DFT results

DFT-LDA predicts that Ti2PdSiGe (Pmc2_1) has a volume of the conventional unit cell of 146.7 Å³, a number of formula units Z of 2 and a volume per atom of 14.67 Å³.